Simulation summary

- C24H24CoN6O4 (P-1): r²SCAN+rVV10 elastic constant (C45) 2.4 GPa, elastic constant (C46) 2.4 GPa, elastic constant (C56) -2.8 GPa
- Sr₄LaSe₅ (I4/mmm, #139): r²SCAN density 4.86 g/cm³, energy above competing phases 22 meV/atom, cohesive energy 4.70 eV/atom, states at Fermi level 0.19 per eV per atom